DFT results

Task: estimate the r2SCAN+rVV10 result for a-Te₀.₈₇In₀.₀₈Ga₀.₀₅ (remark: a learned potential made the glass).
Answer: vibrational entropy at 300 K 6.07 k_B per atom and zero-point energy 17.1 meV/atom

Task: estimate the r2SCAN+rVV10 result for a-Al₀.₄₂Hf₀.₃₆Y₀.₂₂O₁.₆₈ (remark: a learned potential made the glass).
Answer: vibrational entropy at 300 K 2.15 k_B per atom and zero-point energy 75.0 meV/atom

Task: estimate the r2SCAN+rVV10 result for a-Sn₂₁.₅In₈.₉Mg₆.₇O₆₃ (remark: a learned potential made the glass).
Answer: vibrational entropy at 300 K 2.37 k_B per atom and zero-point energy 67.4 meV/atom

Task: estimate the r2SCAN+rVV10 result for a-Si₀.₆₄N₀.₂₁H₀.₀₈O₀.₀₇ (ρ = 2.140 g/cm³) (remark: a learned potential made the glass).
Answer: vibrational entropy at 300 K 1.88 k_B per atom and zero-point energy 92.2 meV/atom

Task: estimate the r2SCAN+rVV10 result for a-Si₀.₅₉Sr₀.₃₃Ca₀.₀₈O₁.₅₉ (remark: a learned potential made the glass).
Answer: vibrational entropy at 300 K 2.20 k_B per atom and zero-point energy 86.2 meV/atom

Task: estimate the r2SCAN+rVV10 result for a-S₀.₄Te₀.₃₇Ge₀.₁₃P₀.₁ (remark: a learned potential made the glass; the alloy has partly unmixed).
Answer: vibrational entropy at 300 K 4.57 k_B per atom and zero-point energy 34.2 meV/atom

Q: What does r2SCAN+rVV10 give for amorphous silicon aluminum oxynitride (Al/(Si+Al) = 0.11, N/(N+O) = 0.65) (remark: a learned potential made the glass)?
A: The vibrational entropy at 300 K is 1.31 k_B per atom and the zero-point energy is 108 meV/atom.

Task: estimate the r2SCAN+rVV10 result for a-Hf₀.₄₆Si₀.₃₉La₀.₁₅O₁.₉₃ (remark: a learned potential made the glass).
Answer: vibrational entropy at 300 K 2.24 k_B per atom and zero-point energy 80.1 meV/atom

Task: estimate the r²SCAN result for a-W₀.₇₂Y₀.₁₅N₀.₁₃ (remark: a learned potential made the glass; the alloy has partly unmixed).
Answer: vibrational entropy at 300 K 4.16 k_B per atom and zero-point energy 33.6 meV/atom

Task: estimate the r2SCAN+rVV10 result for amorphous Ge31Ga11Se58 (remark: a learned potential made the glass).
Answer: vibrational entropy at 300 K 4.74 k_B per atom and zero-point energy 27.3 meV/atom

Task: estimate the r2SCAN+rVV10 result for a-Si₀.₈₆B₀.₁₄O₁.₉₃ (remark: a learned potential made the glass).
Answer: vibrational entropy at 300 K 1.66 k_B per atom and zero-point energy 108 meV/atom

Q: What does r2SCAN+rVV10 give for amorphous Ge49In20Se31 (remark: a learned potential made the glass)?
A: The vibrational entropy at 300 K is 4.83 k_B per atom and the zero-point energy is 26.2 meV/atom.

Task: estimate the r2SCAN+rVV10 result for a-C-N-Si (28 at.% N and 23 at.% Si, balance C, ρ = 2.348 g/cm³) (remark: a learned potential made the glass; the alloy has partly unmixed).
Answer: vibrational entropy at 300 K 1.131 k_B per atom and zero-point energy 129 meV/atom

Q: What does r2SCAN+rVV10 give for amorphous Hf73Ti27 oxide (remark: a learned potential made the glass)?
A: The vibrational entropy at 300 K is 2.32 k_B per atom and the zero-point energy is 70.0 meV/atom.

Task: estimate the r2SCAN+rVV10 result for a-Si₀.₆₆Ti₀.₂₅Sr₀.₀₉O₁.₉₁ (remark: a learned potential made the glass).
Answer: vibrational entropy at 300 K 1.92 k_B per atom and zero-point energy 93.7 meV/atom

Q: What does r2SCAN+rVV10 give for a-Nb₀.₅₇La₀.₄₃O₂.₀₇ (remark: a learned potential made the glass)?
A: The vibrational entropy at 300 K is 2.67 k_B per atom and the zero-point energy is 64.2 meV/atom.